Mn2 Tm1 [P6_3/mmc], (10-11) surface plane, Tm termination above Tm and 2 Mn by r²SCAN -> work function 2.8 eV
La3Ag [P4/mmm], (100) surface, ending in LaAg over 2 La by r²SCAN -> work function 3.1 eV
Cr2 V5 W5 [C2/m] by r²SCAN -> shear modulus 92.1 GPa, Young's modulus 247 GPa, Poisson ratio 0.34, density 12.6 g/cm³, hydrostatic bulk modulus 256 GPa, universal anisotropy index 0.37
BaSr3AsGe3 [Pmm2] by PET-MAD-S 1.6 (machine-learned potential) -> bulk modulus 39 GPa